First-principles data

We ran DD-RSH-CAM on an Ag vacancy defect in wurtz-kesterite ZnAg2SiS4 (position 2a, x/a = 0, y/b = 0.15, z/c = 0) (remark: further charges may be stable) and found that its (+/-) transition level above the valence band is 0.38 eV and its (+/-) transition level below the conduction band is 3.16 eV. When Ga2AgTe3I (space group P1, No. 1) is calculated with r²SCAN, the mean atomic volume is 33.2 A^3/atom. We ran r²SCAN on PtRhCrV (space group I-4m2, No. 119) and found that its CIELAB lightness L* is 82, its redness (a*) is 2, its b* is -4 and its chroma (C*ab) is 4. We ran r2SCAN+rVV10 with HSE06 band edges on a P atom occupying a Si lattice site in SiSe2 (space group I-42d, No. 122) (at the allowed chemical potentials that minimize its formation energy) (remark: further charges may be stable) and found that its formation energy ΔEf with the Fermi level at the center of the bandgap is 0.85 eV. We ran HSE on Ga2Se5 (space group Pnn2, No. 34) and found that its mean atomic volume is 26.8 A^3/atom. When the SrO3 (010) surface (space group Aea2, No. 41) (slab thickness = 12.9 Å) is calculated with HSE, the mean nearest-neighbor separation is 1.694 Å, the slab thickness between the outermost nuclei is 11.17 Å and the shortest interatomic contact is 1.417 Å. When a La atom occupying a Ca lattice site in ZrHfCa2O6 (space group P21/c, No. 14) is calculated with r2SCAN with HSE06 band edges (remark: further charges may be stable), the zero-phonon line for hole capture in charge state 0 is 5.30 eV, the relaxation energy E_rel (hole capture, initial charge 0) is 0.90 eV, the ⟨ħω⟩ (h⁺ capture, initial q = 0) is 69 meV, the lower-bound estimate of the Huang–Rhys parameter S for hole trapping in charge state 0 is 13.0, the classical barrier height Eb for nonradiative h⁺ capture at q = 0 is 5.37 eV and the peak emission energy Eem for hole capture at charge 0 (if radiative) is 4.40 eV. When MnNa2RbBr6 (space group P1, No. 1) is calculated with r2SCAN+U+rVV10 shifted to the HSE06 gap, the zero-frequency electronic refractive index is 2.02, the high-frequency dielectric constant ε∞ is 4.09, the RI at 589 nm is 1.25, the long-wavelength Δn is 0.348, the birefringence at 589 nm is 0.528 and the energy at which direct absorption first reaches 1 per micrometre is 1.16 eV. When Mn2NF (space group Cmcm, No. 63) is calculated with r²SCAN, the max. atomic moment is 4.26 Bohr magnetons, the μ_0M_s is 0.39 T, the abs(P(EF)) is 18 % and the energy change from FM to the most stable non-FM ordering is -137 meV per magnetic atom. We ran r²SCAN on Al2Zn15Ca2 (space group R-3m, No. 166) and found that its interband imaginary permittivity ε″ at 3 eV is 15 and its interband imaginary permittivity ε″ at 5 eV is 3.5. When InNi2Y4Si4 (space group C2/m, No. 12) is calculated with r²SCAN, the optical reflectivity R at 450 nm is 47 %, the optical reflectivity R at 550 nm is 51 %, the optical reflectivity R at 633 nm is 52 % and the optical reflectivity R at 650 nm is 52 %. When In2CuPd3 (space group P4/mmm, No. 123) is calculated with LAK, the average DOS within approximately ±0.2 eV of the Fermi level is 0.368 states/eV per atom. When TiVSe3 (space group R-3) is calculated with r²SCAN, the maximum spin moment within an atomic sphere is 2.13 Bohr magnetons. We ran r2SCAN+rVV10 on ordered Hg0.5Cd0.5Te (space group I-42d, No. 122) and found that its formation enthalpy is -0.33 eV/atom. We ran r²SCAN on SnSr2O4 (space group P21/m, No. 11) and found that its formation enthalpy is -2.43 eV/atom. We ran r2SCAN with spin–orbit coupling on C4H7CdN3O6S (space group P-1) and found that its spin-splitting energy ΔE (VB) is 0.00 meV, its valence-band spin-splitting coefficient α is 0.00 eV Å, its CB spin splitting is 0.00 meV and its spin-splitting strength α in the conduction band is 0.00 eV Å. We ran r²SCAN on AuPdCa2P2 (space group P-6m2, No. 187) (remark: metallic, and in good metals electrons carry most of the heat) and found that its electronic thermal conductivity from the Wiedemann–Franz law at 300 K is 47 W/(m·K), its ratio of bulk modulus to shear modulus is 2.18, its vl is 4.70 km/s, its transverse speed of sound is 2.51 km/s, its average sound velocity is 2.80 km/s, its ΘD is 305 K and its minimum phonon thermal conductivity is 0.72 W/(m·K). When Be5CdS5Se (space group P3m1, No. 156) is calculated with HSE (remark: doubtful), the average electron effective mass is 0.85 mₑ. When CsAsS2 (space group C2/c, No. 15) is calculated with r2SCAN+rVV10 shifted to the HSE06 gap, the zero-frequency electronic refractive index is 2.27, the high-frequency dielectric constant ε∞ is 5.16, the RI at 589 nm is 2.48, the long-wavelength Δn is 0.746, the birefringence at 589 nm is 1.062 and the energy at which direct absorption first reaches 1 per micrometre is 2.78 eV. We ran r2SCAN and r2SCAN+rVV10 on Ag2CdI4 (space group I-42m) (remark: signs depend on the cell's orientation) and found that its lattice-mediated part of the Pockels coefficient r41 is 3.39 pm/V and its lattice-mediated part of the Pockels coefficient r63 is 3.04 pm/V. We ran r2SCAN+rVV10 and r2SCAN on GaS2 (space group P-1, No. 2) and found that its dimensionless Fröhlich coupling strength for electrons is 1.00, its polaronic binding energy of a conduction electron is 28 meV, its electron polaron mass is 0.52 mₑ, its αh is 2.20, its polaron binding energy Ep (holes) is 63 meV and its polaron-renormalized hole effective mass is 3.5 mₑ. We ran r²SCAN on the Nb19Ge5 (10-11) surface (space group P-3, No. 147) and found that its surface formation energy is 2.30 J/m2. When CaMn2As2 (space group P-3m1) (+3% biaxial strain in the (0001) plane) is calculated with GGA-PBEsol (remark: not the ground state), the softest optical mode frequency at q = 0 (negative if unstable) is 91.78 cm⁻¹. We ran r²SCAN on Mg2PtZn3 (space group R-3m) (remark: metallic, and in good metals electrons carry most of the heat) and found that its ratio of bulk modulus to shear modulus is 1.68, its vl is 4.94 km/s, its transverse speed of sound is 2.84 km/s, its average sound velocity is 3.16 km/s, its ΘD is 374 K and its minimum phonon thermal conductivity is 0.93 W/(m·K).